First-principles data

1. Sc2C (discandium carbide) in P-3m1, no. 164: PBEsol density of states within about 0.2 eV of the Fermi level 0.910 states/eV per atom, mean Fermi velocity 2.123 10⁵ m/s
2. BaIr2In9 in P6/mmm, (10-10) surface, ending in 2 In over Ir: r2SCAN work function 4.0 eV